Simulation summary

* KCuBr3 (P21/c, no. 14): r²SCAN+rVV10 unit cell volume (20 atoms) 544.4 Å³
* Mg3Sb2 (P-3m1, no. 164): LAK volume of the unit cell 134.5 Å³, number of atoms in the cell 5
* RbLaO2 (R-3m, no. 166): AM05 unit cell volume (hexagonal axes, 12 atoms) 235.1 Å³, volume per atom 19.60 Å³
* alpha-CsCl: DFT (PBEsol) volume of the unit cell 67.48 Å³, number of formula units Z 1, volume per atom 33.74 Å³
* K2CdSiSe4 (I-42m, no. 121): MS0 volume of the conventional unit cell 521.6 Å³, number of formula units Z 2, volume per atom 32.60 Å³
* Y2Zn17 (R-3m, no. 166): DFT (PBEsol) volume of the conventional unit cell (hexagonal axes, Z = 3) 868.1 Å³
* HfZr2C3 (P-3m1): DFT (PBE) cell volume (Z = 1) 77.33 Å³, volume per atom 12.89 Å³
* Mg2CdZnS4 (P3m1, no. 156): DFT (r2SCAN) unit cell volume 359.9 Å³, number of atoms in the cell 16
* Cs2K2HfSe4 (C222, no. 21): SCAN cell volume 871.5 Å³, number of formula units Z 2, volume per atom 48.42 Å³
* Na4Br3Cl (Pm-3m, no. 221): rSCAN cell volume V (8 atoms) 201.8 Å³
* MnRuCl6 (C2/c, no. 15): r²SCAN+rVV10 volume of the conventional unit cell (Z = 4) 727.4 Å³, volume per atom 22.73 Å³
* BaZr2Bi2 (I4/mmm): r²SCAN+rVV10 unit cell volume 312.3 Å³, number of formula units Z 2
* YCuSe2 (R-3m): DFT-LDA volume of the unit cell (hexagonal axes) 327.2 Å³, number of atoms in the cell 12
* KLa2Cu2As3 (R3m, no. 160): DFT (r2SCAN) unit cell volume (hexagonal axes) 1197 Å³, number of formula units Z 6
* CBrN (Imm2, no. 44): PET-MAD-S 1.6+D3(BJ) (machine-learned potential) volume of the conventional unit cell (6 atoms) 144.2 Å³, volume per atom 24.03 Å³
* Mg6CdAl (P4/mmm, no. 123): LAK cell volume (8 atoms) 169.7 Å³